Calculated properties

According to r2SCAN, the titanium silicide Ti5Si4 (space group No. 62) has a heat capacity at constant pressure (T = 300 K) of 198.0 J/(mol K), a specific heat capacity at 300 K of 0.562 J/(g K) and a molar electronic heat capacity C_e of 3.6 J/(mol K).

At the r2SCAN level, intermetallic BaLa5Ag6 (space group No. 65) shows a ΔE_hull of 30 meV atom⁻¹, an atomization energy per atom of 3.48 eV atom⁻¹, an electronic density of states at the Fermi level N(E_F) of 0.78 per eV per atom, a band value of the electronic specific heat coefficient of 22.2 mJ/(mol K²) and a mass density of 7.15 g/cm^3.